{"formula": "indium molybdenum selenide InMo3Se3", "sg": "P63/m", "case": "(21-30) slab", "xc": "r²SCAN", "remark": "perhaps lowered by a distortion", "surface energy [J m-2]": 0.1}
{"formula": "intermetallic La2ZnAl", "sg": "Pmm2", "xc": "r²SCAN", "La 5d partial density of states at the Fermi level per eV per La atom": 0.95, "La 4f partial density of states at the Fermi level per eV per La atom": 0.12, "Zn 3d partial density of states at the Fermi level per eV per Zn atom": 0.016, "Al 3p partial density of states at the Fermi level per eV per Al atom": 0.48}
{"formula": "Sb8Se3S9", "sg": "P-1", "case": "Tb_Sb center, 2i site at (0.14, 0.82, 0.53)", "xc": "r2SCAN+rVV10 with HSE06 band edges", "remark": "further charges may be stable; 4f levels left out", "(2+/0) level relative to the valence band maximum [eV]": 0.27, "(2+/0) level's depth below the conduction band minimum [eV]": 1.41, "(0/2−) level relative to the valence band maximum [eV]": 1.26, "(0/2−) level's depth below the conduction band minimum [eV]": 0.42}
{"formula": "rubidium sodium holmium fluoride Rb2NaHoF6", "sg": "I4/m", "xc": "r²SCAN", "highest polar LO phonon frequency [cm⁻¹]": 468}